DFT results

compound, space group, theory, density [g/cm³], energy above competing phases [meV/atom], cohesive energy [eV/atom], states at Fermi level [per eV per atom]
BeV4N5, No. 160, DFT (r2SCAN), 5.64, 51, 5.88, 0.28